compound	method	remark	result
Fm-3m ZrO2(110) on P21/c TaON(100)	r²SCAN+rVV10	-	interface separation energy 1.54 J/m²; d_min (film–substrate) 1.83 angstrom; interface dipole potential step ΔV -0.681 eV
SrS (100) [Fm-3m] on Al4CO4 (010) [Cmc21]	r²SCAN+rVV10	-	interface separation energy 0.510 J/m²; d_min (film–substrate) 2.24 angstrom; interface dipole potential step ΔV -1.27 eV
ScN (100) [Fm-3m] on HfZrO4 (001) [P21] [ferroelectric hafnia (100)]	r²SCAN+rVV10	-	interface separation energy 1.86 J/m²; d_min (film–substrate) 2.02 angstrom; interface dipole potential step ΔV -1.65 eV
Ni3C (10-14) [R-3c] on Li3Sb (110) [Fm-3m]	r²SCAN+rVV10	this method failed a lab check: work of separation	interface separation energy 2.20 J/m²
Im-3m W(110) on Pnma Ir2Si(010)	r²SCAN+rVV10	-	interface separation energy 6.15 J/m²; d_min (film–substrate) 2.55 angstrom; junction contact potential -0.0901 eV
I4/mmm WSi2(101) on R-3m Sb2Te3(0001)	r²SCAN+rVV10	this method failed a lab check: work of separation	interface separation energy 0.92 J/m²
P63mc ZnS(10-10) [4H polytype] on Pm-3m KMgH3(100)	r²SCAN+rVV10	-	interface separation energy 0.75 J/m²; d_min (film–substrate) 1.63 angstrom; interface dipole potential step ΔV 2.26 eV
ErMg (110) [Pm-3m] on Co2AlSi2 (11-20) [P-3m1]	r²SCAN+rVV10	-	interface separation energy 2.99 J/m²; d_min (film–substrate) 2.46 angstrom; junction contact potential -1.24 eV
WSi2 (101) [I4/mmm] on SiB3 (010) [Imma]	r²SCAN+rVV10	this method failed a lab check: work of separation	interface separation energy 2.84 J/m²
P63/mmc BaAgP(10-10) on F-43m InP(110)	r²SCAN+rVV10	-	interface separation energy 0.73 J/m²; d_min (film–substrate) 2.31 angstrom; interface dipole potential step ΔV -0.69 eV
SrTa2O6 (100) [Pnma] on GaP (110) [F-43m]	r²SCAN+rVV10	-	interface separation energy 1.05 J/m²; d_min (film–substrate) 2.03 angstrom; interface dipole potential step ΔV -2.18 eV
Sb2Te2Se (0001) [R-3m] on BaGeO3 (001) [P212121]	r²SCAN+rVV10	-	interface separation energy 0.29 J/m²; d_min (film–substrate) 3.08 angstrom; interface dipole potential step ΔV 0.50 eV
HgI2 (001) [P42/nmc] on PbSe (100) [Fm-3m]	r²SCAN+rVV10	-	interface separation energy 0.31 J/m²; d_min (film–substrate) 3.87 angstrom; interface dipole potential step ΔV 0.11 eV
AuSn4 (001) [Ccce] on Hf3Si2 (100) [P4/mbm]	r²SCAN+rVV10	-	interface separation energy 2.65 J/m²; d_min (film–substrate) 2.49 angstrom; junction contact potential 0.90 eV
TiSi2 (010) [Cmcm] on Cu (110) [Fm-3m], fit 4	r²SCAN+rVV10	-	interface separation energy 3.68 J/m²; d_min (film–substrate) 2.28 angstrom; junction contact potential -0.866 eV
CaMg2N2 (0001) [P-3m1] on BaSnO3 (100) [Pm-3m]	r²SCAN+rVV10	-	interface separation energy 2.03 J/m²; d_min (film–substrate) 2.04 angstrom; interface dipole potential step ΔV -1.23 eV
CaSnO3 (001) [Pnma] on Sb2S3 (100) [Pnma]	r²SCAN+rVV10	-	interface separation energy 0.600 J/m²; d_min (film–substrate) 2.15 angstrom; interface dipole potential step ΔV -0.488 eV
K3Sb (0001) [P63/mmc] on MoSe2 (0001) [P63/mmc]	r²SCAN+rVV10	-	interface separation energy 0.405 J/m²; d_min (film–substrate) 3.33 angstrom; interface dipole potential step ΔV -2.14 eV
IrO2 (100) [P42/mnm] on AlInP2 (100) [P-4m2] [zincblende (110)], fit 2	r²SCAN+rVV10	this method failed a lab check: work of separation	interface separation energy 2.99 J/m²
Au (001)/Sr-terminated SrHfO3 (101) interface	r²SCAN+rVV10	this method failed a lab check: a work of adhesion's change between two substrates	work of interfacial separation per unit area 0.920 J/m²; adhesion energy W_ad (capped at twice the metal's surface energy) 0.924 J/m²; equilibrium contact angle 110 °
NaBr (100) [Fm-3m] on CaMg2Sb2 (10-11) [P-3m1], fit 2	r²SCAN+rVV10	-	interface separation energy 0.278 J/m²; d_min (film–substrate) 2.73 angstrom; interface dipole potential step ΔV -0.722 eV
Al (110) [Fm-3m] on GeF2 (011) [P212121], fit 3	r²SCAN+rVV10	this method failed a lab check: work of separation	interface separation energy 1.23 J/m²
I4/mmm MoSi2(001) on Pnma SrSnO3(001)	r²SCAN+rVV10	this method failed a lab check: work of separation	interface separation energy 2.65 J/m²
W2C (101) [Pbcn] on CuNbO3 (110) [C2/m]	r²SCAN+rVV10	this method failed a lab check: work of separation	interface separation energy 2.81 J/m²
P4/mmm MnPd(110) on P4/mmm TaRu(110)	r²SCAN+rVV10	-	interface separation energy 3.88 J/m²; d_min (film–substrate) 2.57 angstrom; junction contact potential -0.50 eV
Fm-3m Al(100) on I4/mmm Bi2O2Se(112), fit 4	r²SCAN+rVV10	this method failed a lab check: work of separation	interface separation energy 1.12 J/m²
CaTiO3 (010) [Pnma] on GaN (11-20) [P63mc]	r²SCAN+rVV10	-	interface separation energy 2.42 J/m²; d_min (film–substrate) 1.93 angstrom; interface dipole potential step ΔV -0.180 eV
Al2O3 (0001) [R-3c] on Ba3P2O8 (0001) [R-3m]	r²SCAN+rVV10	-	interface separation energy 1.53 J/m²; d_min (film–substrate) 1.86 angstrom; interface dipole potential step ΔV 2.31 eV
P4/mbm Nb3Si2(110) on Pm-3m Ca3BiN(110)	r²SCAN+rVV10	this method failed a lab check: work of separation	interface separation energy 1.81 J/m²
Fm-3m Cu(111) on P42/mnm ZnF2(110)	r²SCAN+rVV10	this method failed a lab check: work of separation	interface separation energy 0.76 J/m²
P63/mmc BaAgSb(0001) on R-3m Bi2Te2Se(0001)	r²SCAN+rVV10	-	interface separation energy 0.463 J/m²; d_min (film–substrate) 3.31 angstrom; interface dipole potential step ΔV -2.34 eV
Mo(110) on TiO2(110) (brookite structure)	r²SCAN+rVV10	this method failed a lab check: a work of adhesion's change between two substrates	work of interfacial separation per unit area 2.57 J/m²; adhesion energy W_ad (capped at twice the metal's surface energy) 2.57 J/m²; equilibrium contact angle 104 °